Cu2MnSiSSe3 (Cm)
functional: PET-OMat-S (machine-learned potential)
unit cell volume (16 atoms): 337.6 Å³

orthorhombic InCuPI (No. 24)
functional: MACE-MPA-0 (machine-learned potential)
unit cell volume (Z = 4): 446.4 Å³

cubic Y$_{6}$AlGaC$_{2}$ (yttrium aluminum gallium carbide) (No. 225)
functional: r2SCAN
unit cell volume: 924.9 Å³
number of atoms in the cell: 40

tetragonal HgRbAsO$_{4}$ (No. 82)
functional: HSE06
unit cell volume: 265.6 Å³
number of atoms in the cell: 14

tetragonal Al$_{4}$PAsSb$_{2}$ (No. 115)
functional: r2SCAN
unit cell volume: 202.8 Å³
number of atoms in the cell: 8

Zn2MoO4(TeO3) (P21)
functional: PBEsol
unit cell volume: 310.6 Å³
number of atoms in the cell: 22

Si5C (Cm)
functional: PET-OMat-S (machine-learned potential)
unit cell volume: 202.2 Å³
number of formula units Z: 2

monoclinic NaBa$_{3}$MoO$_{6}$ (sodium barium molybdenum oxide) (No. 15)
functional: r2SCAN+U
unit cell volume (44 atoms): 719.8 Å³